Calculated properties

The (114) surface plane of Al$_8$IrRh$_7$ [P4/mmm, no. 123] was studied in DFT (r2SCAN), where its surface energy equals 2.02 J/m2. The (11$\bar{2}$1) surface plane of Pd$_5$Mn [P$\bar{6}$2m, no. 189] was studied in DFT (r2SCAN), where its surface energy equals 1.61 J/m2. The (100) surface plane of H-type La$_2$Si$_2$O$_7$ (top layer O, then Si, O, LaO, La, 6 O, LaSi, 2 Si and O) was studied in DFT (r2SCAN), where its surface energy equals 0.77 J/m2. Within r2SCAN+rVV10, the (110) surface plane of BiCa$_4$SbO [I4mm, no. 107] (top layer half a layer of Ca, then Ca$_2$BiSbO) is found to have a surface energy of 0.88 J/m2. The (110) surface of TmAg2In [Fm-3m] (9.7 Å film) was studied in PET-OMat-S (machine-learned potential), where its surface energy equals 0.92 J/m2. Within r2SCAN+rVV10, the (10$\bar{3}$) surface plane of HfSe$_3$ [P2$_1$/m, no. 11] is found to have a surface energy of 0.33 J/m2. Within DFT (r2SCAN), the (20$\bar{1}$) surface plane of Al$_3$AgAs$_2$Te$_2$ [Cm, no. 8] (remark: may be polar) is found to have a surface energy of 0.50 J/m2. The (11-20) surface of Hg2Zn3Te5 [R3m] (4.4 Å film) was studied in hybrid DFT (HSE06), where its surface energy equals 0.14 J/m2. The (110) surface of CsTiBO4 [F-43m] was studied in DFT (r2SCAN), where its surface energy equals 0.41 J/m2. The (110) surface plane of Ir$_2$Ca$_2$Si [C2/c, no. 15] (top layer Ca, then Ir) was studied in DFT (r2SCAN), where its surface energy equals 1.27 J/m2. Within r2SCAN+D4, the (110) surface plane of LiC$_{32}$O$_4$N$_2$H$_{33}$ [P1, no. 1] is found to have a surface energy of 0.11 J/m2. Within DFT (r2SCAN), the (51$\bar{2}$) surface plane of GaZnCuSe$_3$ [Cm, no. 8] is found to have a surface energy of 0.44 J/m2. The (100) surface plane of InKTe$_2$ [I4/mcm, no. 140] (17.1 Å thin film) was studied in r2SCAN+SOC, where its surface energy equals 0.19 J/m2. The (013) surface of Ca2PtSi2 [Immm] was studied in DFT (r2SCAN), where its surface energy equals 1.04 J/m2. Within DFT (r2SCAN), the (11-22) surface of Ho5Tl4 [P63/mcm] is found to have a surface energy of 1.03 J/m2. The (310) surface plane of BiRbCs$_2$Te$_3$ [P2$_1$3, no. 198] was studied in r2SCAN+rVV10 (remark: perhaps lowered by a distortion), where its surface energy equals 0.27 J/m2. The (310) surface plane of Hf$_4$ScN$_4$ [I4/m, no. 87] was studied in DFT (r2SCAN), where its surface energy equals 1.67 J/m2. The (101) surface of CaSc2Pt3 [P4/mmm] (12.4 Å film) was studied in DFT (PBEsol), where its surface energy equals 1.65 J/m2. Within DFT (r2SCAN), a Pt₄SmB(0001) slab [P6/mmm] is found to have a surface energy of 1.59 J/m2. Within MACE-MPA-0 (machine-learned potential), the (11$\bar{2}$0) surface plane of IrBaO$_3$ [P6$_3$mc, no. 186] (11.4 Å thin film) is found to have a surface energy of 0.68 J/m2. The (0001) surface plane of Pt$_3$Mn [P6$_3$/mmc, no. 194] (4.5 Å thin film) was studied in GAM (remark: doubtful: it includes the strain energy of another functional's geometry), where its surface energy equals 1.30 J/m2. Within DFT (r2SCAN), the (110) surface of CsCl-type LaIn [Pm-3m] (ending in LaIn over LaIn) is found to have a surface energy of 0.83 J/m2. The (11$\bar{1}$) surface plane of LuLa$_4$ON$_4$ [C2/m, no. 12] was studied in r2SCAN+rVV10, where its surface energy equals 1.12 J/m2. The (101) surface plane of MgLi$_2$SiTe$_4$ [I$\bar{4}$2m, no. 121] was studied in r2SCAN+rVV10 (remark: perhaps lowered by a distortion), where its surface energy equals 0.59 J/m2.